cubic diamond (C) was studied in DFT-LDA, where its relative total energy (P63/mmc phase taken as zero) equals -18.54 meV atom⁻¹.